1. SrBiO3 (strontium bismuth oxide) (space group #62): r²SCAN density 7.38 g/cm³, energy above the lowest-energy combination of other phases 23 meV/atom, cohesive energy (E_coh) 4.49 eV atom⁻¹, total density of states (TDOS) at E_F 0.19 per eV per atom
2. rock salt CaTe: PBEsol bulk modulus 41 GPa [expt.: bulk modulus = 42 GPa (NaCl type, mean cation polyhedral modulus, equals crystal's by symmetry)]
3. Li3Lu intermetallic (space group #194): r²SCAN density 3.60 g/cm³, energy above the lowest-energy combination of other phases 234 meV/atom, cohesive energy (E_coh) 2.03 eV atom⁻¹, total density of states (TDOS) at E_F 0.89 per eV per atom
4. CuGaGe2P4 (space group #82): r²SCAN atomic volume 19 Å^3/atom
5. Ac3ZrAs5 (actinium zirconium arsenide) (space group #176): r²SCAN density 7.95 g/cm³, energy above the lowest-energy combination of other phases 36 meV/atom, cohesive energy (E_coh) 4.87 eV atom⁻¹, total density of states (TDOS) at E_F 0.26 per eV per atom
6. Al2BP3O12 (space group P1): r²SCAN atomic volume 13 Å^3/atom
7. TlAgAl2F8 (thallium silver aluminum fluoride) (space group #139): GW (G0W0 from PBE) calculated electronic band gap 5.7 eV
8. Li2NiMn2TiO8 (space group C2/m): r2SCAN+U density 4.24 g/cm³
9. KMoF4 (potassium molybdenum fluoride) (space group #63): r²SCAN enthalpy of formation -2.8 eV atom⁻¹
10. RbRuF6 (rubidium ruthenium fluoride) (space group #166): r²SCAN atomic volume 16 Å^3/atom
11. NaLi2Sb (sodium lithium antimonide) (space group #25): r²SCAN density 3.21 g/cm³, cohesive energy (E_coh) 2.34 eV atom⁻¹
12. Mg2Ni3B (magnesium nickel boride) (space group #166): r²SCAN calculated electronic band gap 0.0 eV